When Mn2Co21B6 in Fm-3m, no. 225 is calculated with PET-OMat-S (machine-learned potential), the unit cell volume (116 atoms) is 1117 Å³.
When NaSr2TaS6 in Fm-3m, no. 225 is calculated with SevenNet-l3i5 (machine-learned potential), the unit cell volume (40 atoms) is 1001 Å³.
When Sr2CuO3 in Immm, no. 71 is calculated with SevenNet-0 (machine-learned potential), the unit cell volume (Z = 2) is 178.9 Å³.
We ran rev-vdW-DF2 on RuRh2Ag in P4/mmm, no. 123 and found that its unit cell volume is 58.17 Å³ and its number of formula units Z is 1.
When Mg2Cd2HgTe5 in R3m, no. 160 is calculated with PET-MAD-S 1.6 (machine-learned potential), the unit cell volume (hexagonal axes) is 1040 Å³, the number of formula units Z is 3 and the volume per atom is 34.67 Å³.
We ran r²SCAN+rVV10 on Hf2BBi in R-3m and found that its unit cell volume (hexagonal axes) is 230.0 Å³, its number of formula units Z is 3 and its volume per atom is 19.17 Å³.
We ran DFT (r2SCAN) on ScIn3O6 in Ia-3, no. 206 and found that its unit cell volume is 1028 Å³ and its number of atoms in the cell is 80.
We ran DFT (r2SCAN) on La3Nd4Al8ThO24 in R32, no. 155 and found that its unit cell volume (hexagonal axes) is 1288 Å³ and its number of atoms in the cell is 120.